Calculated properties

DFT (r2SCAN) gives BaMgZn (space group P-62m) a shear modulus of 9.7 GPa, a Young's modulus E of 25.8 GPa, a Poisson's coefficient ν of 0.33, a ρ_calc of 4.06 g/cm³, a bulk modulus −V(∂P/∂V) of 24.3 GPa and a universal anisotropy factor AU of 1.8.